DFT results

Crystal & Space group & Case & Method & Remark & Result \\
\hline
Cl6KPu2 & P-31m & - & r²SCAN+U & - & total magnetic moment per atom 1.22 μ_B/atom \\
La3Ge3Si2 & Cmcm & - & r²SCAN & - & resistivity–mean free path product along the worst axis 45.4 ×10⁻¹⁶ Ω m² \\
Lu2O3 (110) covered by InTaO4 (110) & - & - & r²SCAN+rVV10 with HSE06 band edges & - & valence band step from Lu2O3 to InTaO4 -0.39 eV; conduction band step from Lu2O3 to InTaO4 -0.75 eV \\
BaCuInSn & R3m & - & PBEsol & - & N(E) within ~0.2 eV of EF 0.491 states/eV per atom; mean Fermi velocity ⟨vF⟩ 4.151 10⁵ m/s; Hill shear modulus 23.27 GPa; isotropic Young's modulus in the Voigt–Reuss–Hill (VRH) scheme 59.69 GPa; elastic constant C11 81.90 GPa; elastic constant C12 33.93 GPa \\
NbGaSi & Cmcm & - & r²SCAN & - & resistivity–mean free path product along the worst axis 40.5 ×10⁻¹⁶ Ω m² \\
IrHgIn3 & Pm-3m & - & r²SCAN & - & ΔEf -0.22 eV atom⁻¹ \\
MgFeCrO4 & P4122 & - & r²SCAN+U & - & √⟨u²⟩ per Cartesian component for Mg at 298 K 0.068 Å; √⟨u²⟩ per Cartesian component for Fe at 298 K 0.060 Å; √⟨u²⟩ per Cartesian component for Cr at 298 K 0.055 Å; √⟨u²⟩ per Cartesian component for O at 298 K 0.067 Å \\
SrScO2 & P4/mmm & - & r²SCAN & - & ΔEf -3.08 eV atom⁻¹ \\
BiCoSe & P213 & Bi vacancy & r²SCAN with HSE06 band edges & - & unpaired electron number in the q = +3 state 2 \\
SiO2(amorphous)/HfO2(largely crystalline) with a layer of 75% Sn–25% Mg mixed oxide & - & - & r²SCAN & a learned potential made the glass & change in threshold voltage -0.098 V; added thickness 2.433 Å; ΔE per cation vs. crystalline oxide 0.625 eV \\
AlO4Ta & C2/m & Al vacancy & HSE06 & further charges may be stable & transition level (+/-) above Ev 1.67 eV; transition level (+/-) below Ec 4.07 eV; transition level (-/3-) above Ev 2.22 eV; transition level (-/3-) below Ec 3.52 eV \\
CdMg2Se2Te & Cmc21 & - & r²SCAN and r²SCAN+rVV10 & - & ε∞ 5.16; lattice contribution to the static dielectric constant 2.74; refr. index 2.27; optical anisotropy Δn 0.028; optical reflectivity at photon energies below Eg 0.151; αe 24.0 Å³ per formula unit \\
Cu (100) covered by Ti5Si3 (0001), lattice match 4 & - & - & r²SCAN+rVV10 & - & W_sep 3.45 J m-2; shortest film–substrate distance 2.29 Å; V_CPD -1.71 eV \\
Cl7KMo2O2 & C2/c & - & r²SCAN+U+rVV10 and HSE06 & - & band center of the strongest IR absorption 1030 cm-1; absolute infrared intensity of the most intense band 625 km/mol; total integrated IR intensity 2202 km/mol; wavenumber of the highest-lying longitudinal polar phonon 1048 cm-1 \\
baddeleyite-type HfO2 & - & complex formed by a Sn atom occupying a Hf lattice site and Li in an interstitial position & PBE0 & - & transition level (+/-) above Ev 4.68 eV \\
ordered Sn0.5Ge0.2Si0.3 & R3m & under 3 GPa & r²SCAN & - & lowest Γ-point phonon frequency excluding acoustic modes (imaginary reported as negative) 29.12 cm-1 \\
KN4ReTh & P21/m & - & r²SCAN shifted to the HSE06 gap & - & RI (λ = 589 nm, ⊥ ab plane) 2.13; nb(589 nm) 2.22; index of refraction along a at a wavelength of 589 nm 2.52 \\
löllingite (As2Fe) & - & (101)-oriented surface, As termination above Fe & r²SCAN & - & isotropic part of the surface stress tensor (positive for tension) 0.8 N/m \\
C3CrMn4 & Cmcm & double counting: fixed, bands: pbesol, kelvin: 600 & PBEsol+DMFT at 600 K with a fixed double counting & - & magnetic-ion contribution to the states at the poorer edge of the DMFT gap (0 if there is no gap or a wide band sets it) 0.00 % \\
FrW2O6 & I41/amd & - & HSE06 & - & calculated energy gap for one spin direction 4.25 eV \\
GdNaSTe & R3m & - & r²SCAN+rVV10 & - & electron effective mass 0.71 m₀ \\
AgBiF4 & P4/mmm & - & r²SCAN & - & phonon free energy at 50 K 33 meV atom⁻¹; phonon free energy at 100 K 29 meV atom⁻¹; phonon free energy at 200 K 9 meV atom⁻¹; phonon free energy at 298 K -21 meV atom⁻¹; phonon free energy at 600 K -155 meV atom⁻¹; phonon free energy at 1000 K -392 meV atom⁻¹ \\
S3Sb2 & P-1 & Sn atom occupying a Sb lattice site, 2i site at (0.39, 0.37, 0.83), under the growth conditions most favorable for the defect & r²SCAN+rVV10 with HSE06 band edges & - & ΔEf(q = +1) with the Fermi energy at the VBM 0.24 eV; ΔEf(q = 0) with the Fermi energy at the VBM 1.11 eV; ΔEf(q = -1) with the Fermi energy at the VBM 2.02 eV \\
Co5Fe2 & C2/m & - & r²SCAN+DMFT at 600 K with a fixed double counting & - & magnetic-ion contribution to the states at the poorer edge of the DMFT gap (0 if there is no gap or a wide band sets it) 0.00 %; mean persistent Fe moment (DMFT) 2.26 Bohr magnetons \\
HgTi2 & I4/mmm & - & HSE06 & - & bulk modulus 115 GPa \\
Pt/InAlAs2 (001) metal-semiconductor junction & - & - & r²SCAN with HSE06 band edges & this method failed a lab check: a barrier's change between two contacts on one III–V crystal; this method failed a lab check: a barrier's change between two nitrides or other such compounds on Si or Ge & φBn 0.580 eV; φBp 0.780 eV \\
AsAuP & P3m1 & - & rMS-RPBEl & - & N(E) within ~0.2 eV of EF 0.392 states/eV per atom \\
Ga2GeMg & P4/mmm & - & r²SCAN & doubtful: it relaxed to a cell whose proportions differ from the given one's by over 8% & lowest Γ-point phonon frequency excluding acoustic modes (imaginary reported as negative) -82.54 cm-1 \\
MnS3Zn2 & Cc & - & r²SCAN & - & convex hull distance ΔE_hull 13 meV atom⁻¹; crystal binding energy relative to isolated atoms 3.52 eV atom⁻¹; theoretical density 3.86 g/cm^3 \\
O4WZn & P2/c & (110)-oriented surface, O termination above O, from the bulk band edges & HSE06 & - & surface IP 9.60 eV \\
CsHS & I4/m & - & r²SCAN+rVV10 & - & mean Cs Bader volume 35.7 Å³; mean H Bader volume 5.9 Å³; mean S Bader volume 33.9 Å³ \\
Sb4Te3 & R-3m & - & r²SCAN+rVV10 & metallic, and in good metals electrons carry most of the heat & K/μ 1.55; speed of longitudinal sound waves 3.15 km/s; shear-wave speed cs 1.85 km/s; vm 2.05 km/s; Debye characteristic temperature 192 K; minimum lattice thermal conductivity κ_min 0.38 W m⁻¹ K⁻¹ \\